PuHgI2 (R3m) by r²SCAN+rVV10 -> volume of the conventional unit cell (hexagonal axes) 450.2 Å³, number of atoms in the cell 12
Ti3HfSi4 (Pm) by r²SCAN -> volume of the conventional unit cell 122.7 Å³, number of formula units Z 1
Ga2NiMgLa (Imm2) by r²SCAN -> volume of the conventional unit cell 197.8 Å³, number of formula units Z 2
AgIrSr2N (P4/mmm) by r²SCAN -> volume of the conventional unit cell 111.6 Å³, number of atoms in the cell 5
tantalum monophosphide (P-6m2) by PET-OMat-S (machine-learned potential) -> volume of the conventional unit cell (2 atoms) 31.88 Å³
vacancy-ordered double perovskite Cs2HfBr6 (Fm-3m) by r²SCAN+rVV10 -> volume of the conventional unit cell (Z = 4) 1247 Å³
TiZrTe4 (C2/m) by rVV10 -> volume of the conventional unit cell 356.9 Å³, number of formula units Z 2, volume per atom 29.74 Å³
dicopper tin trisulfide (Cc) by r²SCAN+rVV10 -> volume of the conventional unit cell 473.0 Å³, number of formula units Z 4, volume per atom 19.71 Å³